Simulation summary

According to r2SCAN with HSE06 band edges, Nb on InGaAs2(001) (remark: this method failed a lab check: a barrier's change between two contacts on one III–V crystal; this method failed a lab check: a barrier's change between two nitrides or other such compounds on Si or Ge) has an electron barrier of -0.02 eV and a hole barrier of 0.54 eV.
In experiments on CdF2 (Fm-3m), the longitudinal speed of sound is 4.838 km/s (fluorite, 295 K, Hill average of single-crystal constants, ultrasonic pulse), the transverse speed of sound is 2.26 km/s (fluorite, 295 K, Hill average of single-crystal constants, ultrasonic pulse) and the Debye temperature is 317 K (CaF2 type, 298 K, diffraction, X-ray Debye-Waller factors). At the r2SCAN level, fluorite cadmium fluoride shows a longitudinal speed of sound of 4.99 km/s, a transverse speed of sound of 2.33 km/s and a Debye temperature of 326 K.
According to r2SCAN+rVV10, La2YMgN in P4/mmm has a width of hyperbolic range of 0.00 eV and a mean interband ε2 from 800 to 2500 nm of 21.
According to r2SCAN, Ag_Ni in nickel orthosilicate spinel (1 in 8) (remark: doubtful: the moment doesn't fit the electron count, so bands are partly filled on this k-mesh) has a net spin moment of the cell of 14.88 μB and a largest spin moment on one atom of 1.688 μB.
According to PBEsol, AsB3PSb in P3m1 has an electron effective mass of 0.31 electron masses.
According to HSE06 + spin-orbit coupling, electrons in the conduction band of silver aluminum sulfide (AgAlS2) in P3m1 has a Seebeck coefficient at 600 K (doping 1e+18 per cm³) of -621 μV/K, a Seebeck coefficient at 600 K (doping 1e+19 per cm³) of -426 μV/K, a Seebeck coefficient at 600 K (doping 1e+20 per cm³) of -242 μV/K and a Seebeck coefficient at 600 K (doping 1e+21 per cm³) of -84 μV/K.
According to r2SCAN, CdIn2N4Si in Pmn21 has a volume of 13.6 Å³ per atom.
According to HSE06, a (101)-oriented PbFCl-type FNdS surface (top layer S, then F, from the bulk band edges) (remark: 4f levels left out) has a surface ionization energy of 6.64 eV.
According to r2SCAN, Al2HgS4 in Fd-3m has a formation energy of -0.97 eV per atom.
According to HSE06, CrCuSe4 in P21/c has a computed band gap of 0.00 eV.
According to PET-OMat-S (machine-learned potential), Ge5Si in P3m1 (-0.8% uniaxial strain along [0001]) has a volume of 23.1 Å³ per atom.
According to B1WC, O8SnZn6 in Fm-3m has a computed smallest direct gap of 2.559 eV.
At the MACE-MPA-0 (machine-learned potential) level, AlInO2 in I4mm (remark: without LO-TO splitting) shows a highest zone-center phonon of 545 cm⁻¹.
At the r2SCAN level, Mn3Pt in P-4m2 shows a thermal expansion at 300 K (a) of 10.9 ppm/K, a thermal expansion at 300 K (b) of 10.9 ppm/K and a thermal expansion at 300 K (c) of 16.7 ppm/K.
According to rev-vdW-DF2, C3Ti2V2 in R3m (+2% biaxial strain in the (0001) plane, other dimensions held) has a computed band gap of 0.00 eV.
At the r2SCAN level, Pt2Sc3Zr in P4/mmm shows a density of 8.714 g/cm³, a mean distance to the nearest neighbour of 2.892 Å, a lattice constant a of 3.333 Å, a lattice constant c of 10.57 Å and a mean distance from the Pt site to its 13 nearest neighbours of 3.012 Å.
According to r2SCAN, CuMgO2 in Cmme has a gap slope with pressure of -12.7 meV/GPa, a computed gap slope with log volume of 2.00 eV, a computed least direct gap slope with log volume of 1.80 eV, a log moment slope with log volume of 0.07 and a hydrostatic bulk modulus of 157 GPa.
According to r2SCAN+U shifted to the HSE06 gap, Br6CeK3 in P21/c has a refractive index at long wavelengths of 1.59, an electronic permittivity of 2.54, a refractive index at 589 nm of 1.61, a birefringence at long wavelengths of 0.005, a birefringence at 589 nm of 0.005 and a Abbe number of 51.
At the r2SCAN level, O5Sn3V in P21/c shows a largest atomic moment of 1.45 μB, a magnetisation of 0.00 T and a lead of parallel spins over the best other order of -22 meV per magnetic atom.
At the r2SCAN level, MoW3 in Immm shows a rms displacement along one axis at 0 K (W) of 0.025 Å and a rms displacement along one axis at 0 K (Mo) of 0.029 Å.
According to r2SCAN, Ba4ZrN4 in P-1 has a formation energy of -1.01 eV per atom.
According to Boltzmann equation in r2SCAN+rVV10, Ag2ZnGeTe4 in I-4 (temperature: 300) has a mean lattice thermal conductivity at 300 K by the Boltzmann equation in r2SCAN of 1.18 W/(m K), a lattice thermal conductivity in its worst direction at 300 K by the Boltzmann equation in r2SCAN of 1.15 W/(m K), a ratio of the best direction's lattice thermal conductivity to the worst's at 300 K by the Boltzmann equation in r2SCAN of 1.04, a mean width of the phonons, as a share of their frequency, at 300 K by the Boltzmann equation in r2SCAN of 4.05 % and a share of the lattice thermal conductivity that is tunnelling between modes at 300 K by the Boltzmann equation in r2SCAN of 7.68 %.
According to HSEsol, Ag2ScZn3 in P6/mmm has a volume of 16.8 Å³ per atom.
According to r2SCAN, Ag3CuO6Rh2 in C2/m has a magnetic moment of 0.00 μB per atom.